formula, theory, remark, result
AlN(11-20) deposited on tetragonal HfO2(100), r²SCAN+rVV10, -, work of separation (WoS) 1.93 J/m2; shortest interfacial contact distance 1.80 Å; dipole potential step across the interface 1.11 eV
Fe2B(001) deposited on BeSe(100), r²SCAN+rVV10, this method failed a lab check: work of separation, work of separation (WoS) 1.87 J/m2
ZrRu(110) deposited on bcc W(110), r²SCAN+rVV10, -, work of separation (WoS) 5.71 J/m2; shortest interfacial contact distance 2.75 Å; contact potential difference Φ(ZrRu) − Φ(W) -0.574 eV
MgSe(100) deposited on AgAlTe2(101), r²SCAN+rVV10, -, work of separation (WoS) 0.26 J/m2; shortest interfacial contact distance 2.76 Å; dipole potential step across the interface -0.39 eV